Simulation summary

Within r²SCAN+rVV10, beta-CdO2H2 is found to have a vibrational entropy (50 K) of 9.0 J/(mol K), a vibrational entropy (100 K) of 25.5 J/(mol K), a vibrational entropy (200 K) of 61.0 J/(mol K), a vibrational entropy (298 K) of 90.5 J/(mol K), a vibrational entropy (600 K) of 155.0 J/(mol K) and a vibrational entropy (1000 K) of 208.0 J/(mol K). When CdO2H2 (P-3m1) is measured, the standard entropy is 96.2 J/(mol K) (298.15 K, precipitated).

Within DFT (r2SCAN), TiPt3Cu2 (space group Cmmm) is found to have an energy above hull of 16 meV/atom, a cohesive energy of 5.54 eV/atom, a states at Fermi level of 0.38 per eV per atom, an unenhanced Sommerfeld coefficient of 5.40 mJ/(mol K²), a density of 15.06 g/cm³ and a formation energy with spin-orbit coupling of -0.600 eV/atom.

Within r²SCAN+rVV10, Zr0.37La0.31Al0.25Si0.07O1.72 glass (remark: a learned potential made the glass) is found to have a vibrational entropy at 300 K of 2.35 k_B per atom and a zero-point energy of 70.7 meV/atom.

rock-salt ScSe (space group Fm-3m) was studied in r²SCAN, harmonic, where its ratio of the lowest phonon gap's upper edge to its lower (1 if there is no gap) by r2SCAN equals 1, its zero-point energy by r2SCAN equals 28.6 meV per atom and its vibrational entropy at 298 K by r2SCAN equals 70.6 J/(mol K).

Within PET-OMAD-S (machine-learned potential), Ti2C (space group Fd-3m) is found to have a lowest optical phonon at the zone centre (negative if imaginary) of 231.3 cm⁻¹, a mean linear thermal expansion coefficient at 300 K of 1.749 10⁻⁶/K, a mean Grüneisen parameter at 300 K of 0.307, a heat capacity at constant pressure at 300 K of 55.62 J/(mol K) and an entropy at 298.15 K of 48.72 J/(mol K).

Within DFT (r2SCAN), tetragonal Sn2AgCa (space group P4/mmm) is found to have an energy above hull of 114 meV/atom, a cohesive energy of 3.18 eV/atom, a states at Fermi level of 0.40 per eV per atom, an unenhanced Sommerfeld coefficient of 3.76 mJ/(mol K²), a density of 6.64 g/cm³ and a formation energy with spin-orbit coupling of -0.308 eV/atom.

Within r²SCAN, harmonic, at constant volume, hexagonal AlNb2Sc2C3 (space group P6_3/mmc) (element: Al) is found to have a harmonic heat capacity at 298 K by r2SCAN of 153.6 J/(mol K).

Within DFT (r2SCAN), monoclinic Ti3ZrHf2N6 (space group C2/m) is found to have an energy above hull of 59 meV/atom, a cohesive energy of 6.99 eV/atom, a states at Fermi level of 0.38 per eV per atom, an unenhanced Sommerfeld coefficient of 10.8 mJ/(mol K²), a density of 8.77 g/cm³ and a formation energy with spin-orbit coupling of -1.887 eV/atom.

Within DFT (r2SCAN), CoRh5Ga6 (space group Immm) is found to have an energy above hull of 7 meV/atom, a cohesive energy of 4.71 eV/atom, a states at Fermi level of 0.34 per eV per atom, an unenhanced Sommerfeld coefficient of 9.7 mJ/(mol K²) and a density of 10.31 g/cm³.

Within DFT (r2SCAN), monoclinic NiZrSc3 (space group C2/m) is found to have an energy above hull of 79 meV/atom, a cohesive energy of 4.62 eV/atom, a states at Fermi level of 1.08 per eV per atom, an unenhanced Sommerfeld coefficient of 12.70 mJ/(mol K²) and a density of 4.57 g/cm³.

Within DFT (r2SCAN), orthorhombic Al5Co6Fe (space group Cmmm) is found to have a vibrational entropy (50 K) of 6 J/(mol K), a vibrational entropy (100 K) of 47 J/(mol K), a vibrational entropy (200 K) of 163 J/(mol K), a vibrational entropy (298 K) of 259 J/(mol K), a vibrational entropy (600 K) of 452 J/(mol K) and a vibrational entropy (1000 K) of 602 J/(mol K).

CoCu3Ni (space group Cm) was studied in PBEsol+DMFT, where its electronic heat capacity coefficient γ equals 88.65 mJ/(mol K²).